Simulation summary

Calculations on Na2YInSe4 (#13) with r2SCAN yield a calculated least direct gap of 1.82 eV.
Calculations on the (101) face of WCo3Al2 (#123) (film 10.5 angstroms in thickness) with PBEsol yield a net magnetic moment of 0.09 μB per atom.
With r2SCAN, we obtain for In4B3P3As4 (#160) (under 4.5 GPa) a lattice constant a of 3.768 Å, a lattice constant c of 67.53 Å, a density of 5.306 g/cm³, a mean distance to the nearest neighbour of 2.215 Å and a mean distance from the B site to its 4 nearest neighbours of 2.191 Å.
With PBEsol, we obtain for HfTiHg (#129) (constrained to the HfTiAg lattice) (remark: without LO-TO splitting) a highest zone-center phonon frequency of 263 cm⁻¹.
With HSE06, we obtain for azurite (Cu3(CO3)2(OH)2) a calculated least direct gap of 3.98 eV.
With r²SCAN+rVV10, we obtain for Cu2Al2Te3Se (#5) (T = 600 K) a cubic forces at classical thermal displacements percent of harmonic of 29, a four phonon percent of heat carrying phonons scattering of 24 and a tunnelling percent of conductivity of 3.
Calculations on BaGa4O7 (Pmn21) (+1% biaxial strain in the (001) plane, other dimensions held) with DD-r²SCANH yield a calculated smallest direct gap of 6.120 eV.
With LDA, we obtain for NiCuSn4 (#123) a lowest optical phonon at the zone centre (negative if imaginary) of 61.79 cm⁻¹.
With r²SCAN + SOC, we obtain for C20H15NS (#4) a valence spin splitting of 0.00 meV and a conduction spin splitting of 0.00 meV.
With rVV10, we obtain for a 2D sheet of In2Ga4Te5Se (#8) (2-layer slab) a cleavage energy of 0.34 J/m².
Calculations on Mo3AsTe3 (P63/m) with r²SCAN+rVV10 yield a largest atomic moment of 0.37 μB, a magnetisation of 0.10 T, a size of the spin polarisation at Fermi level of 7 % and a lead of parallel spins over the best other order of 4 meV per magnetic atom.
Calculations on Sr6TiO8 (#225) with PBEsol yield a lowest optical phonon at the zone centre (negative if imaginary) of 70.87 cm⁻¹, a mean electronic relative permittivity of 3.920, a mean lattice thermal conductivity at 300 K of 3.795 W/(m K), a mean lattice thermal conductivity at 300 K with a single isotope of each element of 3.804 W/(m K), a long-wavelength refractive index (mean over directions) of 1.980 and a birefringence (extraordinary less ordinary index) of 0.000.
Calculations on LaNbO4 (#13) with r2SCAN yield a mean Bader charge (La) of 2.23 e, a mean Bader charge (Nb) of 2.80 e and a mean Bader charge (O) of -1.26 e.
Calculations on C4H2N4S4 (#15) with r²SCAN+rVV10 yield an electron density of states mass of 7.9 m_e, an effective density of conduction states at 300 K of 5.5e+20 per cm³, a distance to the next conduction band of 0.03 eV, a hole mass of 8.8 m_e, a hole density of states mass of 12 m_e and an effective density of valence states at 300 K of 1e+21 per cm³.
Calculations on C2/m Zn2V2O7(021) on F-43m ZnS(110) with r²SCAN+rVV10 yield a work of separation of 0.64 J/m², a shortest distance across of 2.03 Å and an interface dipole of 0.21 eV.
Calculations on GaAl2N2P (#119) with revTPSS yield a density of states within about 0.2 eV of the Fermi level of 0.057 states/eV per atom.
Calculations on Zr4SnC2Se (#187) (under biaxial strain of -2.25% in the (0001) plane, other dimensions fixed) with HSE03 yield a calculated band gap of 0.00 eV.
Calculations on KTaO3/BaZr0.5Ge0.5O3 (substrate: GdScO3(001)) with a dielectric-dependent hybrid + SOC yield a hole barrier from the first layer into the second of 0.034 eV, a calculated first layer's gap of 3.798 eV and a calculated second layer's gap of 6.153 eV.
With r²SCAN with HSE06 band edges, we obtain for a selenium antisite on the gallium site in Ga2SiSe (#122) a transition level above valence band (0/-1) of 0.52 eV and a transition level below conduction band (0/-1) of 1.24 eV.
With PBEsol, we obtain for Cd4HgTe5 (#44) a mean electron effective mass of 0.03 electron masses.
Calculations on Ta4GeB (#124) with r2SCAN yield a resistivity times mean free path along worst axis of 26.2 ×10⁻¹⁶ Ω m².
With r2SCAN, we obtain for Ti2VAu (#131) a calculated band gap with spin-orbit coupling of 0.00 eV.
Calculations on Sc2Ir5GaB2 (P4/mbm) with r2SCAN yield a states at the Fermi level per eV per atom of its element (Sc 3d) of 0.074, a states at the Fermi level per eV per atom of its element (Ir 5d) of 0.14, a states at the Fermi level per eV per atom of its element (Ga 4s) of 0.004, a states at the Fermi level per eV per atom of its element (Ga 4p) of 0.025 and a states at the Fermi level per eV per atom of its element (B 2p) of 0.056.
With r2SCAN, we obtain for Zr2GeTe (#160) an elastic constant (C11) of 159 GPa, an elastic constant (C12) of 58.7 GPa, an elastic constant (C13) of 79.7 GPa, an elastic constant (C33) of 171 GPa, an elastic constant (C44) of 89.4 GPa and an elastic constant (C14) of -18.4 GPa.